With r²SCANh, we obtain for iseite (Mo3Mn2O8) a calculated E_g (direct) of 2.18 eV.
With HSE06, we obtain for CsBSe2 (R-3c) a calculated E_g (direct) of 3.39 eV, a calculated density of 3.46 g/cc and a ΔE vs. competing phases of 7 meV per atom.